Computed values

crystal	space group	system	theory	remark	result
Yb2CdO2(SO4)	P-1	-	DFT-r2SCAN	-	formation energy per atom -2.2 eV per atom
CdZn4Se4S(100)	Imm2, #44	top layer CdZn4Se4S, then CdZn4Se4S	DFT-r2SCAN	-	out-of-plane displacement of outer cadmium atoms (positive away from the slab centre) -0.42 Å; out-of-plane displacement of outer zinc atoms (positive away from the slab centre) -0.49 Å; out-of-plane displacement of outer selenium atoms (positive away from the slab centre) 0.15 Å; out-of-plane displacement of outer sulfur atoms (positive away from the slab centre) 0.19 Å
Sc2HfTiN4	P2/m, #10	-	DFT-r2SCAN	-	luminous transmittance of a 10 nm thick film 80 %; spectral width of the hyperbolic regime 0.00 eV; avg. Im ε_inter for λ from 800 to 2500 nm 5.2
Cs2WBr2F4	I4/mmm	-	r2SCAN+U+rVV10 shifted to the HSE06 gap	-	n_∞ 1.75; electronic dielectric constant 3.05; index of refraction n for 589 nm light 1.78; birefringence Δn at long wavelengths 0.158; birefringence Δn at 589 nm 0.187; E_onset (direct absorption, α = 1/μm) 3.88 eV
C2/c Cu6Sn5(100) on Amm2 BaTiO3(010)	-	-	r2SCAN+rVV10 with HSE06 band edges	this method failed a lab check: a barrier's change between two metals on one substrate	n-SBH 0.17 eV; p-SBH 3.35 eV
Li2SrSiO4	P3121, #152	p-type conduction	r2SCAN with spin–orbit coupling	The holes are so heavy that they may hop rather than move in bands, which the calculation assumes	Seebeck coefficient α for a doping density of 1e+18/cm³ at 300 K 733 μV K⁻¹; Seebeck coefficient α for a doping density of 1e+19/cm³ at 300 K 535 μV K⁻¹; Seebeck coefficient α for a doping density of 1e+20/cm³ at 300 K 338 μV K⁻¹; Seebeck coefficient α for a doping density of 1e+21/cm³ at 300 K 148 μV K⁻¹
TaV2Sb	Ama2, #40	-	DFT-r2SCAN	-	5d-projected local density of states at the Fermi level per eV per tantalum atom 0.29; 3d-projected local density of states at the Fermi level per eV per vanadium atom 0.59; 5s-projected local density of states at the Fermi level per eV per antimony atom 0.002; 5p-projected local density of states at the Fermi level per eV per antimony atom 0.018
C6H8FeN4O3	P-1, #2	-	r2SCAN+rVV10	-	average electron effective mass 22.00 m0